Computed values

Crystal & Space group & Functional & Remark & Result \\
\hline
Rb2WI2Cl4 & I4/mmm & HSE06 hybrid DFT & - & calculated least direct gap 1.40 eV \\
LuBaLiSe$_3$ & Cmcm & HSE06 hybrid DFT & - & calculated least direct gap 2.45 eV; calculated band gap with spin-orbit coupling 2.09 eV; calculated least direct gap with spin-orbit coupling 2.40 eV \\
InCdAgS$_3$ & Cm & HSE06 hybrid DFT & - & calculated least direct gap 1.26 eV \\
VSrCs$_2$Cl$_6$ & Fm$\bar{3}$m & HSE06 hybrid DFT & - & calculated least direct gap 4.31 eV \\
IrZrBiO$_6$ & P$\bar{3}$1c & HSE06 hybrid DFT & - & calculated least direct gap 0.75 eV \\
In$_2$NiLi$_3$O$_6$ & C2/m & HSE06 hybrid DFT & - & calculated least direct gap 2.21 eV \\
VC$_2$O$_6$ & P$\bar{1}$ & HSE06 hybrid DFT & - & calculated least direct gap 2.90 eV \\
Cs6H3IBr2 & C2/m & HSE06 hybrid DFT & - & calculated least direct gap 4.09 eV; calculated band gap with spin-orbit coupling 4.01 eV; calculated least direct gap with spin-orbit coupling 4.08 eV \\
RhAuS$_2$ & P2/c & HSE06 hybrid DFT & - & calculated least direct gap 1.02 eV; calculated band gap with spin-orbit coupling 0.95 eV; calculated least direct gap with spin-orbit coupling 0.95 eV \\
ScPmK$_2$Se$_4$ & P2/m & HSE06 hybrid DFT & 4f levels left out & calculated least direct gap 2.39 eV \\
Pu$_2$BiK$_3$O$_9$ & Cm & HSE06 hybrid DFT & - & calculated least direct gap 2.19 eV \\
PbSb$_2$Te$_4$ & R$\bar{3}$m & HSE06 hybrid DFT & - & calculated least direct gap 0.61 eV \\